Calculated properties

compound, symmetry, system, theory, remark, result
tetragonal Na₄BeAlSi₄O₁₂Cl, #82, n-type conduction, r2SCAN + spin-orbit coupling, -, absolute Seebeck coefficient S(T = 300 K) at doping level N = 1e+18 cm⁻³ -407 μV/K; absolute Seebeck coefficient S(T = 300 K) at doping level N = 1e+19 cm⁻³ -216 μV/K; absolute Seebeck coefficient S(T = 300 K) at doping level N = 1e+20 cm⁻³ -70 μV/K
tetragonal Cu₂CdGeS₄, #121, p-type carriers, HSE06 + spin-orbit coupling, -, absolute Seebeck coefficient S(T = 300 K) at doping level N = 1e+18 cm⁻³ 595 μV/K; absolute Seebeck coefficient S(T = 300 K) at doping level N = 1e+19 cm⁻³ 399 μV/K; absolute Seebeck coefficient S(T = 300 K) at doping level N = 1e+20 cm⁻³ 212 μV/K; absolute Seebeck coefficient S(T = 300 K) at doping level N = 1e+21 cm⁻³ 66 μV/K
trigonal Na₂TiF₆, #150, n-type conduction, HSE06 + spin-orbit coupling, "The electrons are so heavy that they may hop rather than move in bands, which the calculation assumes", absolute Seebeck coefficient S(T = 300 K) at doping level N = 1e+18 cm⁻³ -782 μV/K; absolute Seebeck coefficient S(T = 300 K) at doping level N = 1e+19 cm⁻³ -584 μV/K; absolute Seebeck coefficient S(T = 300 K) at doping level N = 1e+20 cm⁻³ -385 μV/K; absolute Seebeck coefficient S(T = 300 K) at doping level N = 1e+21 cm⁻³ -187 μV/K
orthorhombic HgGeS, #59, n-type conduction, HSE06 + spin-orbit coupling, -, absolute Seebeck coefficient S(T = 300 K) at doping level N = 1e+18 cm⁻³ -3 μV/K; absolute Seebeck coefficient S(T = 300 K) at doping level N = 1e+19 cm⁻³ -4 μV/K; absolute Seebeck coefficient S(T = 300 K) at doping level N = 1e+20 cm⁻³ -10 μV/K; absolute Seebeck coefficient S(T = 300 K) at doping level N = 1e+21 cm⁻³ -31 μV/K
rhombohedral BaGeF₆, #166, p-type carriers, HSE06 + spin-orbit coupling, -, absolute Seebeck coefficient S(T = 300 K) at doping level N = 1e+18 cm⁻³ 659 μV/K; absolute Seebeck coefficient S(T = 300 K) at doping level N = 1e+19 cm⁻³ 461 μV/K; absolute Seebeck coefficient S(T = 300 K) at doping level N = 1e+20 cm⁻³ 267 μV/K; absolute Seebeck coefficient S(T = 300 K) at doping level N = 1e+21 cm⁻³ 101 μV/K
VAs2, C2/m, holes, HSE06 + spin-orbit coupling, -, absolute Seebeck coefficient S(T = 300 K) at doping level N = 1e+18 cm⁻³ -22 μV/K; absolute Seebeck coefficient S(T = 300 K) at doping level N = 1e+19 cm⁻³ -22 μV/K; absolute Seebeck coefficient S(T = 300 K) at doping level N = 1e+20 cm⁻³ -12 μV/K; absolute Seebeck coefficient S(T = 300 K) at doping level N = 1e+21 cm⁻³ 35 μV/K
tetragonal SiTe₂, #122, p-type carriers, HSE06 + spin-orbit coupling, -, absolute Seebeck coefficient S(T = 300 K) at doping level N = 1e+18 cm⁻³ 403 μV/K; absolute Seebeck coefficient S(T = 300 K) at doping level N = 1e+19 cm⁻³ 214 μV/K; absolute Seebeck coefficient S(T = 300 K) at doping level N = 1e+20 cm⁻³ 80 μV/K; absolute Seebeck coefficient S(T = 300 K) at doping level N = 1e+21 cm⁻³ 51 μV/K
rhombohedral As₂Te₂Se, #166, n-type conduction, r2SCAN + spin-orbit coupling, "The undoped crystal's own electrons and holes change the coefficient by 10 μV/K or more up to 10¹⁸ per cm³ at 600 K and up to 10¹⁹ at 900 K, and the second set's often at heavier doping and lower temperature too. Those values hang on the gap, and on giving electrons and holes the same relaxation time. r2SCAN usually makes a gap too narrow. HSE06 gives these bands a gap of 0.61 eV", absolute Seebeck coefficient S(T = 300 K) at doping level N = 1e+18 cm⁻³ -265 μV/K; absolute Seebeck coefficient S(T = 300 K) at doping level N = 1e+19 cm⁻³ -142 μV/K; absolute Seebeck coefficient S(T = 300 K) at doping level N = 1e+20 cm⁻³ -85 μV/K; absolute Seebeck coefficient S(T = 300 K) at doping level N = 1e+21 cm⁻³ -53 μV/K
monoclinic Y₂GeO₅, #15, n-type conduction, r2SCAN + spin-orbit coupling, -, absolute Seebeck coefficient S(T = 300 K) at doping level N = 1e+18 cm⁻³ -399 μV/K; absolute Seebeck coefficient S(T = 300 K) at doping level N = 1e+19 cm⁻³ -208 μV/K; absolute Seebeck coefficient S(T = 300 K) at doping level N = 1e+20 cm⁻³ -65 μV/K
SrHf(BO3)2, R-3, electrons, r2SCAN + spin-orbit coupling, -, absolute Seebeck coefficient S(T = 300 K) at doping level N = 1e+18 cm⁻³ -629 μV/K; absolute Seebeck coefficient S(T = 300 K) at doping level N = 1e+19 cm⁻³ -433 μV/K; absolute Seebeck coefficient S(T = 300 K) at doping level N = 1e+20 cm⁻³ -253 μV/K; absolute Seebeck coefficient S(T = 300 K) at doping level N = 1e+21 cm⁻³ -113 μV/K
trigonal SrBiSbO₆, #163, n-type conduction, r2SCAN + spin-orbit coupling, -, absolute Seebeck coefficient S(T = 300 K) at doping level N = 1e+18 cm⁻³ -402 μV/K; absolute Seebeck coefficient S(T = 300 K) at doping level N = 1e+19 cm⁻³ -211 μV/K; absolute Seebeck coefficient S(T = 300 K) at doping level N = 1e+20 cm⁻³ -73 μV/K
tetragonal ordered CuIn₀.₅Al₀.₅Se₂, #82, n-type conduction, r2SCAN + spin-orbit coupling, "The undoped crystal's own electrons and holes change the coefficient by 10 μV/K or more up to 10¹⁸ per cm³ at 900 K, and the second set's often at heavier doping and lower temperature too. Those values hang on the gap, and on giving electrons and holes the same relaxation time. r2SCAN usually makes a gap too narrow. HSE06 gives these bands a gap of 1.42 eV", absolute Seebeck coefficient S(T = 300 K) at doping level N = 1e+18 cm⁻³ -213 μV/K; absolute Seebeck coefficient S(T = 300 K) at doping level N = 1e+19 cm⁻³ -74 μV/K; absolute Seebeck coefficient S(T = 300 K) at doping level N = 1e+20 cm⁻³ -23 μV/K
Ca3Ir(CN)3, P63/m, electrons, r2SCAN + spin-orbit coupling, "The undoped crystal's own electrons and holes change the coefficient by 10 μV/K or more up to 10¹⁸ per cm³ at 900 K, and the second set's often at heavier doping and lower temperature too. Those values hang on the gap, and on giving electrons and holes the same relaxation time. r2SCAN usually makes a gap too narrow. HSE06 gives these bands a gap of 1.43 eV", absolute Seebeck coefficient S(T = 300 K) at doping level N = 1e+18 cm⁻³ -462 μV/K; absolute Seebeck coefficient S(T = 300 K) at doping level N = 1e+19 cm⁻³ -267 μV/K; absolute Seebeck coefficient S(T = 300 K) at doping level N = 1e+20 cm⁻³ -102 μV/K; absolute Seebeck coefficient S(T = 300 K) at doping level N = 1e+21 cm⁻³ -25 μV/K
orthorhombic LiLa₂HO₃, #71, n-type conduction, r2SCAN + spin-orbit coupling, -, absolute Seebeck coefficient S(T = 300 K) at doping level N = 1e+18 cm⁻³ -521 μV/K; absolute Seebeck coefficient S(T = 300 K) at doping level N = 1e+19 cm⁻³ -325 μV/K; absolute Seebeck coefficient S(T = 300 K) at doping level N = 1e+20 cm⁻³ -147 μV/K; absolute Seebeck coefficient S(T = 300 K) at doping level N = 1e+21 cm⁻³ -28 μV/K
orthorhombic InOF, #70, p-type carriers, HSE06 + spin-orbit coupling, -, absolute Seebeck coefficient S(T = 300 K) at doping level N = 1e+18 cm⁻³ 514 μV/K; absolute Seebeck coefficient S(T = 300 K) at doping level N = 1e+19 cm⁻³ 319 μV/K; absolute Seebeck coefficient S(T = 300 K) at doping level N = 1e+20 cm⁻³ 147 μV/K; absolute Seebeck coefficient S(T = 300 K) at doping level N = 1e+21 cm⁻³ 108 μV/K
tetragonal Ba₂Zn₃As₂O₂, #139, p-type carriers, HSE06 + spin-orbit coupling, -, absolute Seebeck coefficient S(T = 300 K) at doping level N = 1e+18 cm⁻³ 422 μV/K; absolute Seebeck coefficient S(T = 300 K) at doping level N = 1e+19 cm⁻³ 236 μV/K; absolute Seebeck coefficient S(T = 300 K) at doping level N = 1e+20 cm⁻³ 106 μV/K; absolute Seebeck coefficient S(T = 300 K) at doping level N = 1e+21 cm⁻³ 40 μV/K
LiGaS2, Pna21, holes, HSE06 + spin-orbit coupling, -, absolute Seebeck coefficient S(T = 300 K) at doping level N = 1e+18 cm⁻³ 518 μV/K; absolute Seebeck coefficient S(T = 300 K) at doping level N = 1e+19 cm⁻³ 324 μV/K; absolute Seebeck coefficient S(T = 300 K) at doping level N = 1e+20 cm⁻³ 159 μV/K; absolute Seebeck coefficient S(T = 300 K) at doping level N = 1e+21 cm⁻³ 68 μV/K
pyrite-type SiP₂, #205, n-type conduction, HSE06 + spin-orbit coupling, -, absolute Seebeck coefficient S(T = 300 K) at doping level N = 1e+18 cm⁻³ 16 μV/K; absolute Seebeck coefficient S(T = 300 K) at doping level N = 1e+19 cm⁻³ 15 μV/K; absolute Seebeck coefficient S(T = 300 K) at doping level N = 1e+20 cm⁻³ 15 μV/K; absolute Seebeck coefficient S(T = 300 K) at doping level N = 1e+21 cm⁻³ -18 μV/K
tetragonal Bi₃O₂S₃, #139, n-type conduction, r2SCAN + spin-orbit coupling, "The undoped crystal's own electrons and holes change the coefficient by 10 μV/K or more up to 10¹⁹ per cm³ at 300 K, up to 10¹⁹ at 600 K and up to 10²⁰ at 900 K, and the second set's often at heavier doping and lower temperature too. Those values hang on the gap, and on giving electrons and holes the same relaxation time. r2SCAN usually makes a gap too narrow. HSE06 gives these bands a gap of 0.36 eV", absolute Seebeck coefficient S(T = 300 K) at doping level N = 1e+18 cm⁻³ -190 μV/K; absolute Seebeck coefficient S(T = 300 K) at doping level N = 1e+19 cm⁻³ -202 μV/K; absolute Seebeck coefficient S(T = 300 K) at doping level N = 1e+20 cm⁻³ -65 μV/K
Ag5(PO4)F2, Amm2, holes, r2SCAN + spin-orbit coupling, "The undoped crystal's own electrons and holes change the coefficient by 10 μV/K or more up to 10¹⁸ per cm³ at 300 K, up to 10¹⁹ at 600 K and up to 10²⁰ at 900 K, and the second set's often at heavier doping and lower temperature too. Those values, of which some even have their sign reversed, hang on the gap, and on giving electrons and holes the same relaxation time. r2SCAN usually makes a gap too narrow. HSE06 gives these bands a gap of 1.47 eV", absolute Seebeck coefficient S(T = 300 K) at doping level N = 1e+18 cm⁻³ 664 μV/K; absolute Seebeck coefficient S(T = 300 K) at doping level N = 1e+19 cm⁻³ 477 μV/K; absolute Seebeck coefficient S(T = 300 K) at doping level N = 1e+20 cm⁻³ 279 μV/K; absolute Seebeck coefficient S(T = 300 K) at doping level N = 1e+21 cm⁻³ 92 μV/K
orthorhombic Mg₇SiN₆, #72, p-type carriers, HSE06 + spin-orbit coupling, -, absolute Seebeck coefficient S(T = 300 K) at doping level N = 1e+18 cm⁻³ 516 μV/K; absolute Seebeck coefficient S(T = 300 K) at doping level N = 1e+19 cm⁻³ 320 μV/K; absolute Seebeck coefficient S(T = 300 K) at doping level N = 1e+20 cm⁻³ 145 μV/K; absolute Seebeck coefficient S(T = 300 K) at doping level N = 1e+21 cm⁻³ 68 μV/K
monoclinic AgInO(SeO₄), #15, n-type conduction, r2SCAN + spin-orbit coupling, -, absolute Seebeck coefficient S(T = 300 K) at doping level N = 1e+18 cm⁻³ -357 μV/K; absolute Seebeck coefficient S(T = 300 K) at doping level N = 1e+19 cm⁻³ -172 μV/K; absolute Seebeck coefficient S(T = 300 K) at doping level N = 1e+20 cm⁻³ -49 μV/K
YF3, P63/m, electrons, r2SCAN + spin-orbit coupling, -, absolute Seebeck coefficient S(T = 300 K) at doping level N = 1e+18 cm⁻³ -579 μV/K; absolute Seebeck coefficient S(T = 300 K) at doping level N = 1e+19 cm⁻³ -382 μV/K; absolute Seebeck coefficient S(T = 300 K) at doping level N = 1e+20 cm⁻³ -193 μV/K; absolute Seebeck coefficient S(T = 300 K) at doping level N = 1e+21 cm⁻³ -65 μV/K
monoclinic Na₃In(PO₄)₂, #12, n-type conduction, HSE06 + spin-orbit coupling, -, absolute Seebeck coefficient S(T = 300 K) at doping level N = 1e+18 cm⁻³ -409 μV/K; absolute Seebeck coefficient S(T = 300 K) at doping level N = 1e+19 cm⁻³ -218 μV/K; absolute Seebeck coefficient S(T = 300 K) at doping level N = 1e+20 cm⁻³ -72 μV/K